Calculated properties

Calculations on K₄Ba₁₀CuNb₁₅O₅₀ (P2/m) with r²SCAN yield a unit cell volume (Z = 1) of 1221 Å³.
Calculations on In4NSb3 (Pmm2) with GGA-PBEsol yield a unit cell volume (8 atoms) of 228.4 Å³ and a volume per atom of 28.55 Å³.
With r2SCAN+rVV10, we obtain for the manganese aluminum carbide Mn₃AlC (Pm3̄m) (remark: doubtful) a unit cell volume of 61.83 Å³ and a number of atoms in the cell of 5.
Calculations on zinc-blende InP (F-43m) with GGA-PBEsol yield a unit cell volume (Z = 4) of 202.7 Å³.